DFT results

Crystal & Symmetry & Case & Method & Remark & Result \\
\hline
tetragonal SrY3Mg4 & P4/mmm & lattice fixed to that of SrCa3Mg4 & HSE & - & density of states within about 0.2 eV of the Fermi level 0.873 states/eV per atom \\
hexagonal Ba2PdAuP2 & P-6m2 & under 6 GPa & HSE & doubtful: the average over energy may be far from the value at the Fermi level itself, and can even change the other way & density of states within about 0.2 eV of the Fermi level 0.165 states/eV per atom \\
orthorhombic Ni5Al3 & Cmmm & - & GGA-PBEsol & - & density of states within about 0.2 eV of the Fermi level 0.416 states/eV per atom \\
alpha-VIr & Cmmm & - & WC & - & density of states within about 0.2 eV of the Fermi level 0.661 states/eV per atom; mean Fermi velocity 2.741 10⁵ m/s \\
trigonal Co7Au2 & P-31m & lattice fixed to that of Pd7Au2 & rMS-RPBEl & - & density of states within about 0.2 eV of the Fermi level 0.858 states/eV per atom; spin polarisation near the Fermi level -66.73 %; largest spin moment on one atom 2.178 μB \\
tetragonal CdAu5P & P4/mmm & - & LDA & - & density of states within about 0.2 eV of the Fermi level 0.361 states/eV per atom \\
tetragonal MgY2GaO & P4/mmm & - & HSE & - & density of states within about 0.2 eV of the Fermi level 0.518 states/eV per atom \\
tetragonal CoNi3Ge2 & P4mm & lattice fixed to that of PtNi3Ge2 & PBEsol+SOC & - & density of states within about 0.2 eV of the Fermi level 0.770 states/eV per atom; largest spin moment on one atom 0.472 μB; largest orbital moment on one atom, in size 0.044 μB \\
tetragonal V4Pt3Co & P4/mmm & lattice fixed to that of V4Ru3Co & r²SCAN & - & density of states within about 0.2 eV of the Fermi level 1.113 states/eV per atom; spin polarisation near the Fermi level 28.06 %; largest spin moment on one atom 1.873 μB \\
rhombohedral Hg4ZnTe5 & R-3m & - & r²SCAN & - & density of states within about 0.2 eV of the Fermi level 0.514 states/eV per atom \\
orthorhombic NbMoSe3Te & Pmn21 & freestanding sheet, 1-layer & HISS & - & density of states within about 0.2 eV of the Fermi level 0.442 states/eV per atom \\
cubic Mn2GaGe & Fm-3m & - & revTPSS & - & density of states within about 0.2 eV of the Fermi level 0.841 states/eV per atom; mean Fermi velocity 3.215 10⁵ m/s; spin polarisation near the Fermi level -71.41 %; largest spin moment on one atom 1.371 μB \\